Simulation summary

SnP4 in P21/c by r2SCAN => number of electrons in occupied 5s states per Sn atom 1.8, tin 5s band centre (filled states only, Fermi level at zero) -6.69 eV, number of electrons in occupied 5p states per Sn atom 1.9, tin 5p band centre (filled states only, Fermi level at zero) -4.73 eV, number of electrons in occupied 3p states per P atom 3.4, phosphorus 3p band centre (filled states only, Fermi level at zero) -5.21 eV
orthorhombic Rh2ScSi in Cmcm, #63 by r2SCAN => number of electrons in occupied 3d states per Sc atom 1.8, scandium 3d band centre (filled states only, Fermi level at zero) -2.44 eV, number of electrons in occupied 4d states per Rh atom 8.4, rhodium 4d band centre (filled states only, Fermi level at zero) -2.88 eV, number of electrons in occupied 3p states per Si atom 2.7, silicon 3p band centre (filled states only, Fermi level at zero) -4.22 eV
trigonal TcRb2F6 in P-3m1, #164 by r2SCAN => number of electrons in occupied 4p states per Rb atom 6.0, mean energy of the filled rubidium 4p states measured from the valence band edge -8.97 eV, number of electrons in occupied 4d states per Tc atom 4.5, mean energy of the filled technetium 4d states measured from the valence band edge -3.21 eV, number of electrons in occupied 2p states per F atom 5.6, mean energy of the filled fluorine 2p states measured from the valence band edge -3.90 eV
monoclinic SnLiF5 in C2/c, #15 by r2SCAN => number of electrons in occupied 5s states per Sn atom 0.5, mean energy of the filled tin 5s states measured from the valence band edge -5.45 eV, number of electrons in occupied 5p states per Sn atom 0.7, mean energy of the filled tin 5p states measured from the valence band edge -2.90 eV, number of electrons in occupied 2p states per F atom 5.6, mean energy of the filled fluorine 2p states measured from the valence band edge -1.32 eV
orthorhombic AuPd6Cr2 in Fmmm, #69 by r2SCAN => number of electrons in occupied 3d states per Cr atom 4.8, chromium 3d band centre (filled states only, Fermi level at zero) -1.82 eV, number of electrons in occupied 4d states per Pd atom 9.3, palladium 4d band centre (filled states only, Fermi level at zero) -2.68 eV, number of electrons in occupied 5d states per Au atom 9.7, gold 5d band centre (filled states only, Fermi level at zero) -4.64 eV
monoclinic PuAgF5 in C2/c, #15 by r2SCAN+U => number of electrons in occupied 4d states per Ag atom 9.9, mean energy of the filled silver 4d states measured from the valence band edge -0.60 eV, number of electrons in occupied 6d states per Pu atom 1.1, mean energy of the filled plutonium 6d states measured from the valence band edge -4.73 eV, number of electrons in occupied 5f states per Pu atom 4.7, mean energy of the filled plutonium 5f states measured from the valence band edge -1.91 eV
rhombohedral SnTi3Y4O14 in R-3m, #166 by r2SCAN => number of electrons in occupied 5p states per Sn atom 0.9, mean energy of the filled tin 5p states measured from the valence band edge -3.84 eV, number of electrons in occupied 2p states per O atom 4.9, mean energy of the filled oxygen 2p states measured from the valence band edge -2.14 eV
Ag2Zn2Sn in P4/mbm by r2SCAN => number of electrons in occupied 4d states per Ag atom 9.8, silver 4d band centre (filled states only, Fermi level at zero) -5.29 eV, number of electrons in occupied 3d states per Zn atom 10, zinc 3d band centre (filled states only, Fermi level at zero) -7.79 eV, number of electrons in occupied 5s states per Sn atom 1.7, tin 5s band centre (filled states only, Fermi level at zero) -7.01 eV
Ag2CuPtO4 in P2/m by r2SCAN+U => number of electrons in occupied 2p states per O atom 5.0, mean energy of the filled oxygen 2p states measured from the valence band edge -4.43 eV
SrPd2AuGe in P4/nmm by r2SCAN => number of electrons in occupied 4d states per Pd atom 9.4, palladium 4d band centre (filled states only, Fermi level at zero) -2.87 eV, number of electrons in occupied 5d states per Au atom 9.7, gold 5d band centre (filled states only, Fermi level at zero) -4.95 eV, number of electrons in occupied 4s states per Ge atom 1.5, germanium 4s band centre (filled states only, Fermi level at zero) -9.05 eV
tetragonal InZrY2O in P4/mmm, #123 by r2SCAN => number of electrons in occupied 4d states per Y atom 2.1, yttrium 4d band centre (filled states only, Fermi level at zero) -2.21 eV, number of electrons in occupied 4d states per Zr atom 2.8, zirconium 4d band centre (filled states only, Fermi level at zero) -1.96 eV, number of electrons in occupied 5s states per In atom 1.1, indium 5s band centre (filled states only, Fermi level at zero) -6.22 eV
orthorhombic BiPdBaSb in Cmcm, #63 by r2SCAN+rVV10 => number of electrons in occupied 5p states per Ba atom 6.0, barium 5p band centre (filled states only, Fermi level at zero) -13.91 eV, number of electrons in occupied 4d states per Pd atom 9.4, palladium 4d band centre (filled states only, Fermi level at zero) -3.17 eV, number of electrons in occupied 6s states per Bi atom 1.8, bismuth 6s band centre (filled states only, Fermi level at zero) -11.07 eV